DFT results

PbTiO₂S in No. 123
functional: r2SCAN
cell volume: 77.03 Å³
number of atoms in the cell: 5

Ni₂PdIrO₈ in No. 35
functional: r2SCAN
volume of the conventional unit cell (Z = 2): 236.2 Å³

V₅Cu in No. 65
functional: HSE06
volume of the conventional unit cell: 154.8 Å³
number of formula units Z: 2

Mn4GeC2As in P-6m2
functional: r2SCAN
conventional cell volume: 91.33 Å³
number of atoms in the cell: 8
volume per atom: 11.42 Å³

PtPd3Au2 in P4/mmm
functional: MACE-MPA-0 (machine-learned potential)
unit cell volume (6 atoms): 97.77 Å³

AlIrTa₂O₈ in No. 35
functional: PBE0
cell volume: 257.0 Å³
number of formula units Z: 2

W₃MoO₁₂ in No. 123
functional: PBE
unit-cell volume (16 atoms): 221.5 Å³

β-Ge₃N₄ in No. 176
functional: PET-OMAD-S+D3(BJ) (machine-learned potential)
volume of the conventional unit cell: 170.9 Å³
number of formula units Z: 2

NaSbSe₂ in No. 166
functional: HSEsol
cell volume V (hexagonal axes, Z = 3): 300.6 Å³

Sc₂ZrCu₃ in No. 123
functional: LDA
unit cell volume (Z = 1): 96.30 Å³

hexagonal Rb3Sb in P63/mmc
functional: PET-OMAD-S (machine-learned potential)
unit cell volume: 378.8 Å³
number of formula units Z: 2
volume per atom: 47.35 Å³

Mg₂ZnS₃ in No. 164
functional: PBEsol
unit-cell volume: 101.0 Å³
number of formula units Z: 1

AlB2-type ZrB₂ in No. 191
functional: r2SCAN
unit cell volume: 30.86 Å³
number of formula units Z: 1

Sr₂Ca₃Bi₂O₂ in No. 115
functional: PBEsol
unit cell volume (9 atoms): 229.2 Å³
volume per atom: 25.47 Å³

Sr2GaSbO6 in I4/m
functional: PET-OMAD-S (machine-learned potential)
unit cell volume: 244.2 Å³
number of formula units Z: 2

WSnSe₄ in No. 8
functional: r2SCAN+rVV10
cell volume (Z = 2): 286.6 Å³

AgAl₇ in No. 65
functional: r2SCAN+D3(BJ)+SOC
unit cell volume (Z = 2): 254.6 Å³

Ga₅AlN₆ in No. 157
functional: PET-OMat-S (machine-learned potential)
volume of the conventional unit cell (12 atoms): 138.7 Å³

Ti6Ge2Si in P-62m
functional: PBEsol
unit cell volume: 141.2 Å³
number of formula units Z: 1
volume per atom: 15.69 Å³

In3AlAsSb3 in R3m
functional: PBE+D4
unit cell volume (hexagonal axes): 611.0 Å³
number of formula units Z: 3

KYb(SO₄)₂ in No. 2
functional: r2SCAN
cell volume V: 313.2 Å³
number of atoms in the cell: 24

Pb2CuO2Br in R-3m
functional: MACE-MPA-0 (machine-learned potential)
unit-cell volume (hexagonal axes): 421.0 Å³
number of atoms in the cell: 18
volume per atom: 23.39 Å³

Sc₃CuCd₃Si₂ in No. 189
functional: SevenNet-l3i5 (machine-learned potential)
unit-cell volume (Z = 1): 171.7 Å³

BeMg₆Te₇ in No. 146
functional: PBEsol
conventional cell volume (hexagonal axes): 1320 Å³
number of atoms in the cell: 42

Ta8Sn in P-3m1
functional: r2SCAN
conventional cell volume (9 atoms): 164.9 Å³
volume per atom: 18.32 Å³

BaPbO3 in Imma
functional: r2SCAN+rVV10
unit cell volume: 313.0 Å³
number of atoms in the cell: 20

Ba₂AlPaO₆ in No. 225
functional: r2SCAN
unit-cell volume: 566.4 Å³
number of atoms in the cell: 40

rock-salt VC in Fm-3m
functional: rev-vdW-DF2
cell volume (8 atoms): 71.59 Å³

CoNiF₄ in No. 65
functional: MACE-MPA-0 (machine-learned potential)
unit cell volume: 142.6 Å³
number of atoms in the cell: 12

Be₃P₂ in No. 115
functional: r2SCAN
cell volume: 65.40 Å³
number of formula units Z: 1

CdSb₂ in No. 164
functional: PET-MAD-S 1.6 (machine-learned potential)
unit cell volume (3 atoms): 84.10 Å³

Ga₆As₄PSb in No. 1
functional: GFN1-xTB (tight binding)
cell volume V (Z = 1): 309.6 Å³
volume per atom: 25.80 Å³